Calculated properties

* Y5AuGa2 [I4/mcm, #140]: DFT-r2SCAN ε2^inter(3 eV) 6.8, ε2^inter(5 eV) 8.7
* NbRu3 [I4/mmm, #139]: DFT-r2SCAN ε2^inter(0.5 eV) 135, ε2^inter(0.75 eV) 94, ε2^inter(1 eV) 65, ε2^inter(1.25 eV) 47, ε2^inter(1.5 eV) 44, ε2^inter(2 eV) 34